{"compound": "orthorhombic O7STe2", "space_group": "#31", "method": "r2SCAN+rVV10", "non-polar reference's energy above the crystal [meV/atom]": 140}